DFT results

We ran r2SCAN on calcite-type InBO$_3$ and found that its percent a-axis strain at 1% volumetric strain is 0.20 and its linear strain along c (%) per 1% increase in volume is 0.60.